Formula & Symmetry & System & Theory & Remark & Work function [eV] \\
\hline
TaMo8Fe & P4/m & (312) surface & r2SCAN & - & 4.0 \\
Fe8 Si1(11-26) surface & R-3, no. 148 & - & r2SCAN & - & 4.0 \\
Au1 In2 La3 Mg1 Pt2(110) surface & Amm2, no. 38 & film 8.0 angstroms in thickness & r2SCAN & - & 3.1 \\
HfZr4N5 & I4/m & (110) surface, ending in ZrN over ZrN and HfN & r2SCAN & - & 2.3 \\
Ir2 N1 Zr4(100) surface & Fd-3m, no. 227 & outermost layer 4 Zr, subsurface Zr & r2SCAN & - & 3.5 \\
Ag3 Au1 Sr2(001) surface & Cm, no. 8 & outermost layer Ag, subsurface Ag and Sr & r2SCAN & - & 3.3 \\
Fe1 Te2(101) surface & Pnma, no. 62 & spin-paired calculation & r²SCAN+rVV10 & - & 4.9 \\
In3 Rh7(10-2) surface & P2_1/m, no. 11 & - & r2SCAN & - & 4.7 \\
Ce3 Tl5(110) surface & Cmcm, no. 63 & outermost layer Ce, subsurface 2 Tl & r2SCAN & - & 2.8 \\
Al1 Ca4 Ga2(0001) surface & R-3m, no. 166 & film 16.7 angstroms in thickness & r2SCAN & - & 2.4 \\
B4 Co2 Ti1(001) surface & Immm, no. 71 & outermost layer Co, subsurface B & r2SCAN & - & 5.1 \\
Co1 Ni1 Te4(010) surface & C2/m, no. 12 & film 5.7 angstroms in thickness & AM05 & - & 4.6 \\
Co3 La4 Mn1 O12(100) surface & P-1, no. 2 & outermost layer half a plane of O, subsurface O and O & r2SCAN & - & 4.4 \\
Fe2 Hf3 Zr2(100) surface & C2/m, no. 12 & outermost layer Hf, subsurface Hf and Zr & r2SCAN & - & 3.4 \\
Al5 Fe1 Mn4(103) surface & P4/mmm, no. 123 & - & r2SCAN & - & 4.3 \\
monoclinic FeGe(110) surface & - & - & r2SCAN & - & 4.8 \\
C3 Hf2 Ta2(100) surface & C2/m, no. 12 & outermost layer Hf, subsurface Ta & r2SCAN & - & 4.8 \\
C1 Hf3 N2 Nb1(010) surface & Imm2, no. 44 & film 6.8 angstroms in thickness & r²SCAN+SOC & - & 3.0 \\
Al3 Au2 Hf1 Ir1 Zr2(011) surface & Amm2, no. 38 & outermost layer Hf, subsurface Au & r2SCAN & - & 3.7 \\
Pd2 Pt5 Zr1(101) surface & I4/mmm, no. 139 & outermost layer Pt, subsurface Pt and Pt & r2SCAN & - & 5.2 \\
Gd1 Pd1 Sb2(101) surface & P4/nmm, no. 129 & film 8.0 angstroms in thickness & optPBE-vdW & - & 4.6 \\
Bi1 Ir1 P1(001) surface & P2_1/c, no. 14 & film 11.7 angstroms in thickness & HSE06 & doubtful & 4.6 \\
Si2 W1 Zr2(110) surface & P4/mbm, no. 127 & outermost layer Si, subsurface Zr & r2SCAN & - & 4.2 \\
Fe1 Si1 Ti1(011) surface & Amm2, no. 38 & outermost layer Ti, subsurface Si & r2SCAN & - & 4.0 \\